Simulation summary

chalcopyrite MgSnAs₂ was studied in r²SCAN, where its volume of the unit cell (Z = 4) equals 442.4 Å³.
LiMgTeI [R3m, #160] was studied in PBEsol+D3(BJ), where its unit cell volume (hexagonal axes) equals 376.0 Å³ and its number of formula units Z equals 3.
MgHfPtZn [P4/nmm, #129] was studied in PET-OMat-S (machine-learned potential), where its volume of the conventional unit cell equals 140.1 Å³ and its number of atoms in the cell equals 8.
ordered Hg₀.₅Zn₀.₅S₀.₂₅Te₀.₇₅ [P1, #1] was studied in N12, where its unit cell volume (8 atoms) equals 234.0 Å³ and its volume per atom equals 29.25 Å³.
Within r²SCAN, Cu2HgSiSe2Te2 [C2] is found to have a conventional cell volume (Z = 2) of 406.6 Å³ and a volume per atom of 25.41 Å³.
Ca₂Al₇ [R-3m, #166] was studied in r²SCAN, where its conventional cell volume (hexagonal axes, Z = 6) equals 1088 Å³ and its volume per atom equals 20.15 Å³.
ZrPt3Ge2Si2 [Pm] was studied in r²SCAN, where its unit-cell volume (8 atoms) equals 138.1 Å³.
Heusler VCo₂Sn was studied in GGA-PBEsol, where its unit cell volume (Z = 4) equals 209.1 Å³.
Within r2SCAN+rVV10, RbInIBr [P4/mmm] is found to have a unit-cell volume of 166.5 Å³ and a number of formula units Z of 1.
Mg₃ZnO₄ [Pm-3m, #221] was studied in MACE-MPA-0 (machine-learned potential), where its unit-cell volume equals 78.31 Å³ and its number of formula units Z equals 1.
Within r²SCAN, V₂Ta₃Nb₂C₇ [R3m, #160] is found to have a cell volume V (hexagonal axes) of 444.9 Å³ and a number of formula units Z of 3.
ramsdellite-type TiO₂ was studied in r²SCAN, where its cell volume V equals 136.0 Å³ and its number of formula units Z equals 4.
Within GGA-PBEsol, TaSi₂ [Cmcm, #63] is found to have a cell volume V (Z = 4) of 177.6 Å³ and a volume per atom of 14.80 Å³.
Within GGA-PBEsol, InGa₃O₆ [R-3, #148] is found to have a conventional cell volume (hexagonal axes) of 330.8 Å³ and a number of formula units Z of 3.
TaNb3Se2 [P4mm] was studied in rVV10, where its unit-cell volume equals 118.7 Å³ and its number of formula units Z equals 1.
FeP2O6 [I4122] was studied in r2SCAN+U, where its unit-cell volume equals 1038 Å³, its number of formula units Z equals 4 and its volume per atom equals 28.82 Å³.
Within MACE-MPA-0 (machine-learned potential), CdGaSbS [R3m, #160] is found to have a volume of the unit cell (hexagonal axes, Z = 3) of 337.0 Å³.
Within LDA, BaMnRhP₂ [I-4m2, #119] is found to have a cell volume V (10 atoms) of 181.7 Å³.
Within r²SCAN, SrCa₂BiN₃ [I-42m, #121] is found to have a unit cell volume of 1060 Å³ and a number of formula units Z of 8.
Gd6NiTe2 [P-62m] was studied in r²SCAN, where its unit cell volume (Z = 1) equals 247.5 Å³.
Within GGA-PBEsol, CoNi₂Cu [R-3m, #166] is found to have a unit cell volume (hexagonal axes) of 127.1 Å³, a number of atoms in the cell of 12 and a volume per atom of 10.59 Å³.
Nb₄ZnSnC₂ [P-6m2, #187] was studied in r²SCAN, where its volume of the unit cell (Z = 1) equals 121.5 Å³.
bcc Ca was studied in GGA-PBE, where its volume of the conventional unit cell equals 84.39 Å³, its number of atoms in the cell equals 2 and its volume per atom equals 42.19 Å³.
Within GGA-PBEsol, CsNaPdI₂Br₄ [I-4m2, #119] is found to have a volume of the unit cell (Z = 2) of 585.6 Å³.